DFT results

At the DFT (r2SCAN) level, the (110) facet of spinel Yb2MgS4 (terminated by YbMgS2 over YbS2, from the bulk band edges) shows a surface electron affinity of 5.77 eV.